First-principles data

According to r2SCAN+rVV10, Pa6BCl15 (Im-3m, #229) has a net moment of 0.0 μB/atom. At the r2SCAN+rVV10 level, In2MnZr2S6 (C2/m, #12) (remark: not the ground state) shows a net moment of 0.5 μB/atom. According to r²SCAN, MgFe4Sn6 (I-42m) has a net moment of 0.8 μB/atom. At the BEEF-vdW level, Fe2B2O5 (P-1, #2) (remark: in its own antiferromagnetic order) shows a net moment of 0.0 μB/atom. At the LDA level, MnRhNiGa (Pmmm, #47) shows a net moment of 1.1 μB/atom. At the r²SCAN level, ZnAl2S4 (I-4) shows a net moment of 0.0 μB/atom. At the r2SCAN+rVV10 level, α-Bi2Se3 shows a net moment of 0.0 μB/atom. According to r²SCAN, CsGdO2 (R-3m, #166) has a net moment of 0.0 μB/atom. According to r2SCAN+U, Cu2FeF6 (Cmcm) (remark: the magnetic order is undecided) has a net moment of 0.0 μB/atom. According to r²SCAN, Ti6NbAl3 (P21/m, #11) has a net moment of 0.0 μB/atom. At the r²SCAN level, Co5InAl4 (P4/mmm, #123) shows a net moment of 0.0 μB/atom. According to r²SCAN, LiMn2S4 (P2/m, #10) has a net moment of 0.0 μB/atom. At the r²SCAN level, K6AmO6 (R-3) shows a net moment of 0.2 μB/atom. According to r2SCAN+U, Li8Mn3Ge4O15 (Cm) has a net moment of 0.0 μB/atom. According to r²SCAN, YTiAu2Ge2 (P3m1, #156) has a net moment of 0.2 μB/atom. According to r²SCAN, Mn8Si2B3 (Pmmn, #59) (remark: the magnetic order is undecided) has a net moment of 0.0 μB/atom. According to r2SCAN+D4, SbTeI (Pnma, #62) has a net moment of 0.0 μB/atom. According to r²SCAN, Sc6IrO12 (R-3) has a net moment of 0.0 μB/atom. At the HSE06+D3 level, GeS2 (P42/nmc, #137) shows a net moment of 0.0 μB/atom. According to r²SCAN, Sr2NbO4 (I4/mmm, #139) has a net moment of 0.0 μB/atom. At the r²SCAN level, BaCa2MnPHF4 (R-3m, #166) shows a net moment of 0.0 μB/atom. According to PBE0, BiAsO4 (I41/a, #88) has a net moment of 0.0 μB/atom. At the r²SCAN level, LaCu2 (P6/mmm, #191) shows a net moment of 0.0 μB/atom. According to r²SCAN, CaAlF5 (Cmcm, #63) has a net moment of 0.0 μB/atom. According to r2SCAN+U+rVV10, Tl2VI4Br2 (C2/m, #12) has a net moment of 0.1 μB/atom. According to r²SCAN, V2MoPt (P4/mmm) has a net moment of 0.0 μB/atom. At the r2SCAN+U level, Ca2Co2B2P4O16(OH)2·4H2O (P-1) shows a net moment of 0.1 μB/atom. According to r²SCAN, NbFe4Ir (F-43m, #216) has a net moment of 1.7 μB/atom. According to r²SCAN, double perovskite Ba2MnWO6 (Fm-3m) has a net moment of 0.0 μB/atom. According to r2SCAN+rVV10, U2SbTe (R-3m, #166) has a net moment of 1.5 μB/atom. At the r²SCAN level, Cu13Ta3Nb9O36 (P1, #1) (remark: the magnetic order is undecided) shows a net moment of 0.0 μB/atom. At the r2SCAN+rVV10 level, Rb4Sc3USe8 (R-3m, #166) shows a net moment of 0.2 μB/atom.